crystal	space group	functional	result
ZrSi2-type HfGe2	-	r²SCAN	volume of the conventional unit cell 213.2 Å³; number of formula units Z 4
NaNbO3	Amm2	PBEsol	volume of the conventional unit cell (Z = 2) 123.5 Å³; volume per atom 12.35 Å³
AcAgTeO6	P312	PBEsol	volume of the conventional unit cell 133.8 Å³; number of formula units Z 1
ZrB3	P-3m1	r²SCAN	volume of the conventional unit cell (Z = 20) 763.2 Å³
MgAuInSe3	P1	r²SCAN+rVV10	volume of the conventional unit cell (Z = 1) 159.3 Å³
Ag3V2F14	C2/m	r²SCAN+U	volume of the conventional unit cell 746.3 Å³; number of formula units Z 2
InAlSe2	C2/c	PBEsol	volume of the conventional unit cell 402.3 Å³; number of atoms in the cell 16
antifluorite Li2Te	Fm-3m	r²SCAN	volume of the conventional unit cell 278.3 Å³; number of formula units Z 4